- C15H12S8 (P21/c): r²SCAN+rVV10 mean Bader basin volume (C) 10.3 Å³, mean Bader basin volume (H) 6.7 Å³, mean Bader basin volume (S) 26.1 Å³
- GeNF (Cmc21): r²SCAN+rVV10 mean Bader basin volume (Ge) 8.3 Å³, mean Bader basin volume (N) 15.0 Å³, mean Bader basin volume (F) 14.6 Å³
- CaMgPt2Ga4 (Amm2): r²SCAN mean Bader basin volume (Ca) 12.6 Å³, mean Bader basin volume (Mg) 6.7 Å³, mean Bader basin volume (Pt) 26.5 Å³, mean Bader basin volume (Ga) 17.7 Å³
- C11H17CdCl2N3 (P-1): r²SCAN+rVV10 mean Bader basin volume (N) 12.2 Å³, mean Bader basin volume (H) 6.4 Å³, mean Bader basin volume (Cd) 17.1 Å³, mean Bader basin volume (C) 9.2 Å³, mean Bader basin volume (Cl) 34.8 Å³